r2SCAN+U run on CsNi2F6 in Fd-3m finished: Cs-projected ⟨ωph⟩ = 50 cm⁻¹, Ni-projected ⟨ωph⟩ = 283 cm⁻¹, F-projected ⟨ωph⟩ = 268 cm⁻¹
r2SCAN+rVV10 run on Ag₃CrSe₄ in P4̄3m, no. 215 finished: Ag-projected ⟨ωph⟩ = 87 cm⁻¹, Cr-projected ⟨ωph⟩ = 225 cm⁻¹, Se-projected ⟨ωph⟩ = 144 cm⁻¹
r²SCAN run on Ba₃Lu₄O₉ in R32, no. 155 finished: Ba-projected ⟨ωph⟩ = 93 cm⁻¹, Lu-projected ⟨ωph⟩ = 146 cm⁻¹, O-projected ⟨ωph⟩ = 356 cm⁻¹
r²SCAN run on O₁₁Ru₄Sr₄ in P1, no. 1 finished: phonon band centre = 292 cm⁻¹, Debye temperature θD from the average phonon frequency = 560 K, width of the largest phonon bandgap = 46 cm⁻¹, ZPVE = 54.2 meV per atom, specific heat cv at 298 K = 0.421 J/g·K
r²SCAN run on Cu2ScGaO4 in P-3m1 finished: Cu-projected ⟨ωph⟩ = 159 cm⁻¹, Sc-projected ⟨ωph⟩ = 298 cm⁻¹, Ga-projected ⟨ωph⟩ = 213 cm⁻¹, O-projected ⟨ωph⟩ = 471 cm⁻¹
r2SCAN+U run on AuCrF6 in R-3 finished: Au-projected ⟨ωph⟩ = 131 cm⁻¹, Cr-projected ⟨ωph⟩ = 335 cm⁻¹, F-projected ⟨ωph⟩ = 301 cm⁻¹
r2SCAN+rVV10 run on Cu2ZnGeTe4 in I-4 finished: Cu-projected ⟨ωph⟩ = 131 cm⁻¹, Zn-projected ⟨ωph⟩ = 142 cm⁻¹, Ge-projected ⟨ωph⟩ = 175 cm⁻¹, Te-projected ⟨ωph⟩ = 118 cm⁻¹
r²SCAN run on CNi₃ in R3̄c, no. 167 finished: Ni-projected ⟨ωph⟩ = 200 cm⁻¹, C-projected ⟨ωph⟩ = 605 cm⁻¹